Simulation summary

HfFe₆Ge₆ (P6/mmm, #191) by PET-OMat-S (machine-learned potential) => volume of the conventional unit cell 178.4 Å³, number of atoms in the cell 13